Crystal	Functional	Remark	Result
amorphous Hf54Zr26Al15La5 oxide	r2SCAN+rVV10	a learned potential made the glass; this method failed its lab check; its conductivities tend to be low	thermal conductivity at 100 K from Allen-Feldman theory 0.408 W/(m K); thermal conductivity at 150 K from Allen-Feldman theory 0.574 W/(m K); thermal conductivity at 200 K from Allen-Feldman theory 0.700 W/(m K); thermal conductivity at 250 K from Allen-Feldman theory 0.791 W/(m K); thermal conductivity at 400 K from Allen-Feldman theory 0.940 W/(m K); thermal conductivity at 500 K from Allen-Feldman theory 0.987 W/(m K)
Hf–Ta–Ba–O glass (19.8 at.% Hf, 10.1 at.% Ta, 2.6 at.% Ba and 67.5 at.% O)	r2SCAN+rVV10	a learned potential made the glass; this method failed its lab check; its conductivities tend to be low	thermal conductivity at 100 K from Allen-Feldman theory 0.367 W/(m K); thermal conductivity at 150 K from Allen-Feldman theory 0.499 W/(m K); thermal conductivity at 200 K from Allen-Feldman theory 0.602 W/(m K); thermal conductivity at 250 K from Allen-Feldman theory 0.679 W/(m K); thermal conductivity at 400 K from Allen-Feldman theory 0.807 W/(m K); thermal conductivity at 500 K from Allen-Feldman theory 0.848 W/(m K)
Zr–Hf–Ge–O glass (13.7 at.% Zr, 12.3 at.% Hf, 7.3 at.% Ge and 66.7 at.% O)	r2SCAN+rVV10	a learned potential made the glass; this method failed its lab check; its conductivities tend to be low	thermal conductivity at 100 K from Allen-Feldman theory 0.408 W/(m K); thermal conductivity at 150 K from Allen-Feldman theory 0.573 W/(m K); thermal conductivity at 200 K from Allen-Feldman theory 0.694 W/(m K); thermal conductivity at 250 K from Allen-Feldman theory 0.783 W/(m K); thermal conductivity at 400 K from Allen-Feldman theory 0.927 W/(m K); thermal conductivity at 500 K from Allen-Feldman theory 0.972 W/(m K)
Si–O–Na glass (22.5 at.% Si, 55.8 at.% O and 21.7 at.% Na)	r2SCAN+rVV10	a learned potential made the glass; this method failed its lab check; its conductivities tend to be low	thermal conductivity at 100 K from Allen-Feldman theory 0.413 W/(m K); thermal conductivity at 150 K from Allen-Feldman theory 0.540 W/(m K); thermal conductivity at 200 K from Allen-Feldman theory 0.620 W/(m K); thermal conductivity at 250 K from Allen-Feldman theory 0.675 W/(m K); thermal conductivity at 400 K from Allen-Feldman theory 0.769 W/(m K); thermal conductivity at 500 K from Allen-Feldman theory 0.803 W/(m K)
SnGeSbTe glass (atomic ratio Sn:Ge:Sb:Te = 12:30:19:39)	r2SCAN+rVV10	a learned potential made the glass; this method failed its lab check; its conductivities tend to be low	thermal conductivity at 600 K from Allen-Feldman theory 0.164 W/(m K)
Si–Ti–Nb–O glass (20 at.% Si, 9.9 at.% Ti, 3 at.% Nb and 67.2 at.% O)	r2SCAN+rVV10	a learned potential made the glass; this method failed its lab check; its conductivities tend to be low	thermal conductivity at 600 K from Allen-Feldman theory 0.987 W/(m K)
amorphous Si60C40 at 2.266 g/cm³	r2SCAN+rVV10	a learned potential made the glass; this method failed its lab check; its conductivities tend to be low	thermal conductivity at 100 K from Allen-Feldman theory 0.385 W/(m K); thermal conductivity at 150 K from Allen-Feldman theory 0.568 W/(m K); thermal conductivity at 200 K from Allen-Feldman theory 0.687 W/(m K); thermal conductivity at 250 K from Allen-Feldman theory 0.764 W/(m K); thermal conductivity at 400 K from Allen-Feldman theory 0.876 W/(m K); thermal conductivity at 500 K from Allen-Feldman theory 0.908 W/(m K)
SiBC3.556 glass (mass density 2.051 g cm⁻³)	r2SCAN+rVV10	a learned potential made the glass; this method failed its lab check; its conductivities tend to be low	thermal conductivity at 600 K from Allen-Feldman theory 1.43 W/(m K)
amorphous Ge34As21Se45	r2SCAN+rVV10	a learned potential made the glass; this method failed its lab check; its conductivities tend to be low	thermal conductivity at 100 K from Allen-Feldman theory 0.150 W/(m K); thermal conductivity at 150 K from Allen-Feldman theory 0.161 W/(m K); thermal conductivity at 200 K from Allen-Feldman theory 0.165 W/(m K); thermal conductivity at 250 K from Allen-Feldman theory 0.168 W/(m K); thermal conductivity at 400 K from Allen-Feldman theory 0.171 W/(m K); thermal conductivity at 500 K from Allen-Feldman theory 0.171 W/(m K)
amorphous Al38Nb11Te51 oxide	r2SCAN+rVV10	a learned potential made the glass; this method failed its lab check; its conductivities tend to be low	thermal conductivity at 600 K from Allen-Feldman theory 0.737 W/(m K)
Ta–Ga–O glass (24 at.% Ta, 6.4 at.% Ga and 69.6 at.% O)	r2SCAN+rVV10	a learned potential made the glass; this method failed its lab check; its conductivities tend to be low	thermal conductivity at 600 K from Allen-Feldman theory 0.789 W/(m K)
amorphous Al61La27Nb12 oxide	r2SCAN+rVV10	a learned potential made the glass; this method failed its lab check; its conductivities tend to be low	thermal conductivity at 600 K from Allen-Feldman theory 1.11 W/(m K)
SbTeSe glass (atomic ratio Sb:Te:Se = 20:66:14)	r2SCAN+rVV10	a learned potential made the glass; this method failed its lab check; its conductivities tend to be low	thermal conductivity at 600 K from Allen-Feldman theory 0.153 W/(m K)
amorphous Zr64Ti8Nb6Te22 oxide	r2SCAN+rVV10	a learned potential made the glass; this method failed its lab check; its conductivities tend to be low	thermal conductivity at 600 K from Allen-Feldman theory 0.999 W/(m K)
Al–Y–Si–O glass (17.1 at.% Al, 11.4 at.% Y, 9.5 at.% Si and 61.9 at.% O)	r2SCAN+rVV10	a learned potential made the glass; this method failed its lab check; its conductivities tend to be low	thermal conductivity at 100 K from Allen-Feldman theory 0.432 W/(m K); thermal conductivity at 150 K from Allen-Feldman theory 0.615 W/(m K); thermal conductivity at 200 K from Allen-Feldman theory 0.745 W/(m K); thermal conductivity at 250 K from Allen-Feldman theory 0.838 W/(m K); thermal conductivity at 400 K from Allen-Feldman theory 0.993 W/(m K); thermal conductivity at 500 K from Allen-Feldman theory 1.04 W/(m K)
Al–Hf–Sr–Y–O glass (15.5 at.% Al, 9.9 at.% Hf, 8.3 at.% Sr, 6 at.% Y and 60.3 at.% O)	r2SCAN+rVV10	a learned potential made the glass; this method failed its lab check; its conductivities tend to be low	thermal conductivity at 100 K from Allen-Feldman theory 0.386 W/(m K); thermal conductivity at 150 K from Allen-Feldman theory 0.530 W/(m K); thermal conductivity at 200 K from Allen-Feldman theory 0.635 W/(m K); thermal conductivity at 250 K from Allen-Feldman theory 0.711 W/(m K); thermal conductivity at 400 K from Allen-Feldman theory 0.836 W/(m K); thermal conductivity at 500 K from Allen-Feldman theory 0.876 W/(m K)
Si–Ca–O–N glass (36.2 at.% Si, 4.5 at.% Ca, 24.3 at.% O and 35 at.% N)	r2SCAN+rVV10	a learned potential made the glass; this method failed its lab check; its conductivities tend to be low	thermal conductivity at 100 K from Allen-Feldman theory 0.441 W/(m K); thermal conductivity at 150 K from Allen-Feldman theory 0.686 W/(m K); thermal conductivity at 200 K from Allen-Feldman theory 0.870 W/(m K); thermal conductivity at 250 K from Allen-Feldman theory 1.01 W/(m K); thermal conductivity at 400 K from Allen-Feldman theory 1.25 W/(m K); thermal conductivity at 500 K from Allen-Feldman theory 1.34 W/(m K)
In–Sn–O glass (19.8 at.% In, 16.8 at.% Sn and 63.4 at.% O)	r2SCAN+rVV10	a learned potential made the glass; this method failed its lab check; its conductivities tend to be low	thermal conductivity at 600 K from Allen-Feldman theory 0.911 W/(m K)
amorphous Zn32Al25In25Zr18 oxide	r2SCAN+rVV10	a learned potential made the glass; this method failed its lab check; its conductivities tend to be low	thermal conductivity at 600 K from Allen-Feldman theory 0.944 W/(m K)
GeTeS glass (atomic ratio Ge:Te:S = 35:34:31)	r2SCAN+rVV10	a learned potential made the glass; this method failed its lab check; its conductivities tend to be low	thermal conductivity at 600 K from Allen-Feldman theory 0.148 W/(m K)
amorphous Hf95Al5 oxynitride with 50% N	r2SCAN+rVV10	a learned potential made the glass; this method failed its lab check; its conductivities tend to be low	thermal conductivity at 600 K from Allen-Feldman theory 0.953 W/(m K)
amorphous In40Ga32Zn28 oxide	r2SCAN+rVV10	a learned potential made the glass; this method failed its lab check; its conductivities tend to be low	thermal conductivity at 100 K from Allen-Feldman theory 0.457 W/(m K); thermal conductivity at 150 K from Allen-Feldman theory 0.597 W/(m K); thermal conductivity at 200 K from Allen-Feldman theory 0.692 W/(m K); thermal conductivity at 250 K from Allen-Feldman theory 0.757 W/(m K); thermal conductivity at 400 K from Allen-Feldman theory 0.855 W/(m K); thermal conductivity at 500 K from Allen-Feldman theory 0.884 W/(m K)
Hf–Zr–Lu–Al–O glass (24.4 at.% Hf, 3.8 at.% Zr, 3.4 at.% Lu, 2.7 at.% Al and 65.6 at.% O)	r2SCAN+rVV10	a learned potential made the glass; this method failed its lab check; its conductivities tend to be low	thermal conductivity at 600 K from Allen-Feldman theory 0.963 W/(m K)
amorphous Ta66Nb18Zr11La5 oxide	r2SCAN+rVV10	a learned potential made the glass; this method failed its lab check; its conductivities tend to be low	thermal conductivity at 600 K from Allen-Feldman theory 0.851 W/(m K)